DFT results

## BaIrSi2 [R-3m]
r²SCAN results
energy above the convex hull: 71 meV atom⁻¹
cohesive energy: 5.32 eV per atom
electronic DOS g(E$_{F}$): 0.65 per eV per atom
γ$_{band}$: 6.12 mJ/(mol K²)
density ρ: 7.36 g/cm^3
E$_{form}$ (SOC): -0.697 eV per atom

## As$_{2}$EuZn$_{2}$ [P-3m1]
r²SCAN results
energy above the convex hull: 0.0 meV atom⁻¹
cohesive energy: 3.00 eV per atom
electronic DOS g(E$_{F}$): 0.09 per eV per atom
γ$_{band}$: 1.10 mJ/(mol K²)
density ρ: 6.64 g/cm^3

## Al$_{5}$Ga$_{2}$ [C2/c]
r²SCAN results
energy above the convex hull: 89 meV atom⁻¹
cohesive energy: 3.29 eV per atom
electronic DOS g(E$_{F}$): 0.38 per eV per atom
γ$_{band}$: 6.30 mJ/(mol K²)
density ρ: 3.93 g/cm^3

## IrPt$_{2}$Sc [P4/mmm]
r²SCAN results
energy above the convex hull: 34 meV atom⁻¹
cohesive energy: 6.56 eV per atom
electronic DOS g(E$_{F}$): 0.65 per eV per atom
γ$_{band}$: 6.12 mJ/(mol K²)
density ρ: 16.86 g/cm^3
E$_{form}$ (SOC): -0.912 eV per atom

## Ca$_{2}$InSi [P2$_{1}$/m]
r²SCAN results
energy above the convex hull: 54 meV atom⁻¹
cohesive energy: 3.35 eV per atom
electronic DOS g(E$_{F}$): 0.38 per eV per atom
γ$_{band}$: 3.60 mJ/(mol K²)
density ρ: 3.36 g/cm^3

## Ir$_{5}$MoTi$_{4}$ [P4/mmm]
r²SCAN results
energy above the convex hull: 93 meV atom⁻¹
cohesive energy: 6.78 eV per atom
electronic DOS g(E$_{F}$): 0.82 per eV per atom
γ$_{band}$: 19.3 mJ/(mol K²)
density ρ: 13.97 g/cm^3
E$_{form}$ (SOC): -0.772 eV per atom

## As$_{3}$CuLa$_{2}$O [Pnma]
r²SCAN results
energy above the convex hull: 0.0 meV atom⁻¹
cohesive energy: 4.97 eV per atom
electronic DOS g(E$_{F}$): 0.10 per eV per atom
γ$_{band}$: 1.68 mJ/(mol K²)
density ρ: 6.48 g/cm^3

## BrLaRh [R-3m]
r2SCAN+rVV10 results
energy above the convex hull: 32 meV atom⁻¹
cohesive energy: 5.25 eV per atom
electronic DOS g(E$_{F}$): 0.04 per eV per atom
γ$_{band}$: 0.27 mJ/(mol K²)
density ρ: 6.26 g/cm^3